Computed values

| crystal | symmetry | functional | result |
|---|---|---|---|
| BaMnPF | P4/nmm | DFT (r2SCAN) | volume of the conventional unit cell 165.3 Å³; number of atoms in the cell 8 |
| InGaAl2P2Sb2 | P2, No. 3 | hybrid DFT (HSE06) | unit cell volume 206.6 Å³; number of formula units Z 1 |
| NaAlPoTe | Ima2, No. 46 | DFT (r2SCAN) | volume of the unit cell 490.6 Å³; number of atoms in the cell 16; volume per atom 30.66 Å³ |
| TiBi2AlO6 | R-3, No. 148 | DFT (r2SCAN) | unit cell volume (hexagonal axes, Z = 3) 347.3 Å³; volume per atom 11.58 Å³ |